First-principles data

Within r²SCAN, hexagonal Y₂MnRu₃ intermetallic (P6₃/mmc) is found to have a unit-cell volume of 214.2 Å³ and a number of formula units Z of 2.